DFT results

## GdDyS<sub>2</sub>Cl<sub>2</sub> (Pmm2, orthorhombic)
r2SCAN+rVV10 results
remark: 4f levels left out
E_above_hull: 32 meV/atom
density: 4.72 g/cm3
net magnetisation (Dy-4f moments not included): 0.00 μB per formula unit

## YCr<sub>2</sub>MoO<sub>6</sub> (R3, rhombohedral)
r2SCAN+U results
E_above_hull: 78 meV/atom
density: 5.72 g/cm3

## SrYIn (Pnma, orthorhombic)
r2SCAN meta-GGA results
E_above_hull: 27 meV/atom
cohesive energy per atom: 3.23 eV atom⁻¹
density: 4.69 g/cm3

## RbNiVO<sub>4</sub> (R-3, rhombohedral)
r2SCAN+U results
E_above_hull: 0.0 meV/atom
density: 3.93 g/cm3

## tetragonal Cs2PdI2Br4 (I4/mmm, No. 139)
r2SCAN+rVV10 results
E_above_hull: 0.0 meV/atom
cohesive energy per atom: 2.77 eV atom⁻¹
density: 4.99 g/cm3
formation energy with SOC: -1.118 eV atom⁻¹

## P-phase NaNbO<sub>3</sub>
r2SCAN meta-GGA results
E_above_hull: 0.0 meV/atom
cohesive energy per atom: 5.95 eV atom⁻¹
density: 4.59 g/cm3
experimental value: density = 4.55 g/cm³ (orthorhombic)

## Ca(XeF<sub>2</sub>)<sub>4</sub>(AsF<sub>6</sub>)<sub>2</sub> (P2<sub>1</sub>, monoclinic)
r2SCAN+rVV10 results
E_above_hull: 9 meV/atom
cohesive energy per atom: 2.81 eV atom⁻¹
density: 3.91 g/cm3
formation energy with SOC: -1.852 eV atom⁻¹

## ZnSbO2Cl (P21/m)
r2SCAN+rVV10 results
E_above_hull: 14 meV/atom
cohesive energy per atom: 3.79 eV atom⁻¹
density: 5.24 g/cm3
formation energy with SOC: -1.487 eV atom⁻¹

## CsNi(SeO<sub>4</sub>)<sub>2</sub> (R-3, rhombohedral)
r2SCAN+U results
E_above_hull: 57 meV/atom
density: 4.15 g/cm3

## NaLa<sub>2</sub>CuS<sub>4</sub> (Cmcm, orthorhombic)
r2SCAN+rVV10 results
E_above_hull: 66 meV/atom
cohesive energy per atom: 5.11 eV atom⁻¹
density: 4.17 g/cm3

## C14H14O4 (P21)
r2SCAN+rVV10 results
E_above_hull: 233 meV/atom
cohesive energy per atom: 4.98 eV atom⁻¹
density: 1.48 g/cm3

## rhombohedral K2NaAsCl6 (R-3, No. 148)
r2SCAN+rVV10 results
E_above_hull: 22 meV/atom
cohesive energy per atom: 3.08 eV atom⁻¹
density: 2.46 g/cm3

## K2MgPt2O6 (C2/m)
r2SCAN meta-GGA results
E_above_hull: 0.0 meV/atom
cohesive energy per atom: 4.38 eV atom⁻¹
density: 6.46 g/cm3
formation energy with SOC: -1.500 eV atom⁻¹

## rhombohedral YbPuO4 (R-3m, No. 166)
r2SCAN+U results
E_above_hull: 0.0 meV/atom
density: 10.79 g/cm3

## K<sub>2</sub>AgNpO<sub>6</sub> (I4/mmm, tetragonal)
r2SCAN meta-GGA results
E_above_hull: 58 meV/atom
cohesive energy per atom: 4.48 eV atom⁻¹
density: 5.70 g/cm3
formation energy with SOC: -1.923 eV atom⁻¹

## Ra<sub>2</sub>MgBi<sub>2</sub> (Ibam, orthorhombic)
r2SCAN+rVV10 results
E_above_hull: 0.0 meV/atom
cohesive energy per atom: 2.99 eV atom⁻¹
density: 7.12 g/cm3
formation energy with SOC: -0.923 eV atom⁻¹